{"compound": "Ta3PtN", "space_group": "No. 221", "method": "rVV10", "frequency of the lowest Γ-point optical mode (negative values denote imaginary frequencies) [cm⁻¹]": 86.69}
{"compound": "Zr2N", "space_group": "No. 141", "method": "PBEsol", "frequency of the lowest Γ-point optical mode (negative values denote imaginary frequencies) [cm⁻¹]": 163.2}
{"compound": "Cd2HgZn2Te5", "space_group": "No. 160", "method": "PET-OMAD-S+D3(BJ) (machine-learned potential)", "frequency of the lowest Γ-point optical mode (negative values denote imaginary frequencies) [cm⁻¹]": 17.07}
{"compound": "MnPd2Sn", "space_group": "Fm-3m", "method": "optPBE-vdW", "frequency of the lowest Γ-point optical mode (negative values denote imaginary frequencies) [cm⁻¹]": 98.51}
{"compound": "Sn3Se4TeS", "space_group": "No. 8", "system": "constrained to the Pt3Se4TeS lattice", "method": "rVV10", "frequency of the lowest Γ-point optical mode (negative values denote imaginary frequencies) [cm⁻¹]": 34.29}
{"compound": "Gd3CsNa2S6", "space_group": "C2/m", "method": "PBEsol", "frequency of the lowest Γ-point optical mode (negative values denote imaginary frequencies) [cm⁻¹]": 63.99}
{"compound": "Sn3Se4Te2", "space_group": "No. 164", "method": "rVV10", "frequency of the lowest Γ-point optical mode (negative values denote imaginary frequencies) [cm⁻¹]": 19.98}
{"compound": "MnCo3Ga4", "space_group": "No. 123", "system": "uniaxial strain ε = +3% along [001]", "method": "PBEsol", "frequency of the lowest Γ-point optical mode (negative values denote imaginary frequencies) [cm⁻¹]": 88.70}
{"compound": "LaY2Zn6Al6", "space_group": "No. 69", "method": "PET-OMat-S (machine-learned potential)", "frequency of the lowest Γ-point optical mode (negative values denote imaginary frequencies) [cm⁻¹]": 65.06}
{"compound": "Nb5Au3", "space_group": "No. 123", "method": "r²SCAN", "frequency of the lowest Γ-point optical mode (negative values denote imaginary frequencies) [cm⁻¹]": 40.05}
{"compound": "Na2RuBr6", "space_group": "No. 148", "method": "rVV10", "frequency of the lowest Γ-point optical mode (negative values denote imaginary frequencies) [cm⁻¹]": 35.75}
{"compound": "Be2CdZn3Te6", "space_group": "No. 156", "system": "[1-100]–[11-20] shear strain: +1.5%", "method": "r²SCAN", "frequency of the lowest Γ-point optical mode (negative values denote imaginary frequencies) [cm⁻¹]": 25.01, "one-third of the trace of the high-frequency dielectric tensor": 7.478, "directionally averaged long-wavelength refractive index": 2.735}